Calculated properties

| formula | space group | system | functional | remark | result |
|---|---|---|---|---|---|
| La₉ScMg₂ | P4/mmm, no. 123 | - | r²SCAN | - | net magnetic moment μ 0.0 μB per atom |
| InV₄Te₈ | F4̄3m, no. 216 | - | r2SCAN+rVV10 | - | Te-site μ_spin magnitude (incl. SOC) 0.14 Bohr magnetons; total spin mag. moment incl. SO coupling 7.09 μB per formula unit |
| Fe2RhBO6 | Pnma | - | r2SCAN+U | - | formation energy per atom -1.7 eV/atom |
| Ni6SiB | P4/mmm | - | r²SCAN | - | shear modulus G 115 GPa; elastic modulus (E) 298 GPa |
| I-4 Zr3Te(100) on Fm-3m MgO(100) | - | - | r2SCAN+rVV10 | - | shortest nearest-neighbor distance across the interface 2.22 Å |
| zincblende SiGe | F4̄3m, no. 216 | arsenic–vacancy defect pair (AsSi–VGe), ordered mixed crystal | HSE06 | As_Si–v_Ge(0) can rearrange into a lower defect; v_Ge(-1) can rearrange into a lower defect | E_bind for As_{Si}[+] + v_{Ge}[−] → (As_{Si}–v_{Ge})[0] (> 0 is attractive) 1.29 eV |
| RbAg₂TcCl₈ | P1̄, no. 2 | - | HSE06 | - | calculated lowest direct bandgap 0.12 eV |
| BaEu2PtO5 | P-4b2 | - | r²SCAN | - | d ln μ/d ln V of the magnetic moment μ 0.26; bulk modulus −V(∂P/∂V) 124 GPa |
| LaAgSn₂ | Cmcm, no. 63 | - | r²SCAN | - | interband part of Im ε(ω) at a photon energy of 0.5 eV 67; interband part of Im ε(ω) at a photon energy of 0.75 eV 49; interband part of Im ε(ω) at a photon energy of 1 eV 31; interband part of Im ε(ω) at a photon energy of 1.25 eV 23; interband part of Im ε(ω) at a photon energy of 1.5 eV 21; interband part of Im ε(ω) at a photon energy of 2 eV 20 |
| MgFe₂SnO₆ | R3, no. 146 | - | r2SCAN+U | - | 2p orbital population per O atom (occupied states) 5.2; DOS-weighted average of E − E_VBM over occupied O 2p states -2.58 eV |
| Co₂AlGaGe₂ | Pmc2₁, no. 26 | SL with (m, n) = (1, 1) | r²SCAN | - | formation energy per atom -0.2 eV/atom |
| GaAl4AsSb4 | Imm2 | at 4 GPa | TASK | - | effective mass of electrons 0.23 m_0 |
| Na2Mn2TiSe6 | C2/m | - | r²SCAN | - | hole effective mass along b 0.60 m_0; m*h,a 0.65 m_0; mh* (⊥ ab plane) 12 m_0 |
| Sc₂Pt₂In₃Ga | Cm, no. 8 | - | r²SCAN | - | Sc 3d PDOS at EF (states/eV/Sc atom) 0.73; Pt 5d PDOS at EF (states/eV/Pt atom) 0.15; In 5s PDOS at EF (states/eV/In atom) 0.022; In 5p PDOS at EF (states/eV/In atom) 0.25; Ga 4s PDOS at EF (states/eV/Ga atom) 0.027; Ga 4p PDOS at EF (states/eV/Ga atom) 0.22 |
| Sn8GaN4 | I4/m | - | r²SCAN | - | formation energy per atom 0.3 eV/atom |
| La₂ZrInO | P4/mmm, no. 123 | - | mBEEF | - | density of states N(E) averaged over approximately EF ± 0.2 eV 0.940 states/eV per atom |